Computed values

With LDA, we obtain for an ultrathin sheet of BN (boron nitride) (No. 187) (2L) (remark: doubtful: it includes the strain energy of another functional's geometry) a cleavage energy of 0.16 J m⁻².